DFT results

| Compound | Symmetry | System | Method | Remark | Vacuum work function [eV] |
|---|---|---|---|---|---|
| PtB (01-11) surface | P-3m1, no. 164 | outermost layer B, subsurface Pt | r2SCAN meta-GGA | - | 5.05 |
| ZnBiF6 (10-11) surface | P-31c, no. 163 | outermost layer F, subsurface F, ZnF and Bi | r2SCAN meta-GGA | - | 8.34 |
| Mg9InBi2 | P4/mmm | (100) surface, ending in 6 Mg over Mg3InBi2 | r2SCAN meta-GGA | - | 3.84 |
| Ru2LaGeN (100) surface | Cmcm, no. 63 | 7.9 Å thick film | GGA-PBEsol | - | 3.85 |
| CaCo2GeSi | I4mm | (001) surface, ending in half a plane of Ca over Ge | r2SCAN meta-GGA | - | 2.06 |
| Co3Fe (110) surface | Fm-3m, no. 225 | outermost layer Co3Fe, subsurface Co3Fe | r2SCAN meta-GGA | - | 4.84 |
| CoCeSb2 (101) surface | P4/nmm, no. 129 | 7.8 Å thick film | GGA-PBEsol | - | 4.26 |
| Ni5Pt4 | - | (100) slab, thickness ≈ 8 Å, indexed as {110} in the underlying cubic cell, Cu substituted for the outermost Ni | r2SCAN meta-GGA | doubtful | 4.87 |